Computed values

TM gives Al3PtIr2Ti3 in P-62m a unit cell volume of 136.3 Å³, a number of formula units Z of 1 and a volume per atom of 15.15 Å³.
HSE06 gives zinc-blende ZnSe a unit cell volume of 185.4 Å³ and a number of formula units Z of 4.
r2SCAN gives Al2ScYN4 in P4mm a cell volume of 88.42 Å³, a number of formula units Z of 1 and a volume per atom of 11.05 Å³.
r2SCAN+rVV10 gives ZnGaON in R3m a cell volume (hexagonal axes) of 137.5 Å³ and a number of atoms in the cell of 12.
PBE gives Pb2SrBaO6 in P4/mmm a unit cell volume (10 atoms) of 160.9 Å³.
r2SCAN gives Ti6Co2AuC6 in Cmme a unit cell volume of 655.8 Å³ and a number of formula units Z of 4.
PET-OMat-S (machine-learned potential) gives Mn2SrN3 in Cmcm a unit-cell volume of 335.5 Å³ and a number of formula units Z of 4.
r2SCAN gives Zn3MgO4 in Cm a cell volume V of 189.0 Å³ and a number of atoms in the cell of 16.
HSE06 gives Nb5Ta3Sc in Imm2 a unit-cell volume of 334.1 Å³ and a number of formula units Z of 2.
PET-OMat-S (machine-learned potential) gives GaNi2La2 in C2/c a unit-cell volume (20 atoms) of 415.0 Å³.
BEEF-vdW gives Li2AuGe in F-43m a unit cell volume of 248.3 Å³ and a number of formula units Z of 4.
r2SCAN gives Cu2ScCaSi2 in P-3m1 a volume of the conventional unit cell (Z = 1) of 105.4 Å³.
r2SCAN predicts that BiPo in P-3m1 has a unit cell volume (12 atoms) of 451.2 Å³.
HISS gives BaGe2 in P-3m1 a cell volume of 82.54 Å³ and a number of atoms in the cell of 3.
optB86b-vdW predicts that TiZrSi2 in P2/m has a cell volume V of 64.77 Å³ and a number of atoms in the cell of 4.
r2SCAN gives ZnMg3Ca2 in P6_3/mmc a cell volume of 308.3 Å³, a number of atoms in the cell of 12 and a volume per atom of 25.69 Å³.
PBEsol gives Al2Ga2P3Sb in R3m a cell volume (hexagonal axes) of 535.1 Å³, a number of formula units Z of 3 and a volume per atom of 22.30 Å³.
r2SCAN gives TiNb3N3 in Immm a cell volume (Z = 2) of 162.5 Å³.
r2SCAN+rVV10 predicts that Pd2Te3S in P6_3/mmc has a volume of the conventional unit cell of 548.2 Å³ and a number of formula units Z of 4.
optB88-vdW gives Sr4Ba3O7 in Immm a conventional cell volume (Z = 2) of 548.1 Å³.
N12 gives Ga2Cu2STe3 in C2 a unit-cell volume of 393.6 Å³, a number of formula units Z of 2 and a volume per atom of 24.60 Å³.
r2SCAN gives Sc2Zr2CBi2 in I4/mmm a unit cell volume (Z = 2) of 310.9 Å³ and a volume per atom of 22.21 Å³.
r2SCAN+U gives V2CeRb3O8 in P-3m1 a unit-cell volume (Z = 1) of 256.9 Å³.
TM predicts that PbGe3O8 in P2 (remark: doubtful: the cell isn't fully relaxed) has a conventional cell volume (12 atoms) of 124.6 Å³.
HSE06 predicts that Bi2SnAu3 in Fmmm has a volume of the unit cell (Z = 4) of 596.1 Å³ and a volume per atom of 24.84 Å³.
r2SCAN+D3(BJ)-ATM gives NaRbS in P4/nmm a unit cell volume (6 atoms) of 163.2 Å³ and a volume per atom of 27.20 Å³.
PBEsol gives tetragonal Pb2CsCl5 a volume of the unit cell (32 atoms) of 946.0 Å³.
PET-OMAD-S (machine-learned potential) gives WSbBi in Pmn2_1 (remark: doubtful: it relaxed to a cell whose proportions differ from the given one's by over 8%) a unit cell volume of 143.0 Å³ and a number of atoms in the cell of 6.
HSE06 predicts that ReLaK2N4 in I-4 (remark: doubtful: it relaxed to a cell whose proportions differ from the given one's by over 8%) has a unit-cell volume of 329.4 Å³ and a number of formula units Z of 2.
PBE+D3(BJ) predicts that Sb4SeTe5 in C2/m has a unit-cell volume (20 atoms) of 608.3 Å³.
r2SCAN gives Ag5Ca6 in Immm a unit cell volume (Z = 2) of 597.3 Å³ and a volume per atom of 27.15 Å³.
HSE06 predicts that VGdO4 in I4_1/amd has a conventional cell volume of 329.8 Å³, a number of atoms in the cell of 24 and a volume per atom of 13.74 Å³.